## tetragonal Ca2Ga3PtZn4 in P-4m2
r2SCAN results
electrons per atom (filled shells, Ga 4p): 3.3
band centre from the Fermi level (filled shells, Ga 4p): -2.63 eV

## cubic Cu6SnY12 in Im-3
r2SCAN results
shear modulus: 27.8 GPa
Young's modulus: 71.7 GPa
Poisson ratio: 0.29
density: 5.38 g/cm³
hydrostatic bulk modulus: 57.1 GPa
universal anisotropy index: 0.09